{"compound": "Ni3InSi2", "space_group": "P6/mmm", "method": "PBEsol+DMFT", "Sommerfeld coefficient γ [mJ/(mol K²)]": 3.894}
{"compound": "CoNb₃S₆", "space_group": "P6₃22", "method": "DFT (r2SCAN)", "vibrational entropy S_vib at T = 50 K [J/(mol K)]": 12, "vibrational entropy S_vib at T = 100 K [J/(mol K)]": 54, "vibrational entropy S_vib at T = 200 K [J/(mol K)]": 154, "vibrational entropy S_vib at T = 298 K [J/(mol K)]": 235, "vibrational entropy S_vib at T = 600 K [J/(mol K)]": 396, "vibrational entropy S_vib at T = 1000 K [J/(mol K)]": 521}
{"compound": "amorphous Zr₀.₈₅Ta₀.₀₉Si₀.₀₆O₂.₀₄", "method": "r2SCAN+rVV10", "remark": "a learned potential made the glass", "vibrational contribution to the entropy at 300 K [k_B per atom]": 2.21, "vibrational zero-point energy [meV/atom]": 70.8}
{"compound": "NiZn2", "space_group": "Cmcm", "method": "r2SCAN, quasi-harmonic to first order, at constant pressure, with the electrons' part, if any", "C_p(300 K) from r2SCAN [J/(mol K)]": 73.8}